Simulation summary

When tetragonal GaAl2PAs2 (I-4m2, #119) is calculated with PET-OMat-S (machine-learned potential), the cell volume is 272.0 Å³, the number of atoms in the cell is 12 and the volume per atom is 22.66 Å³.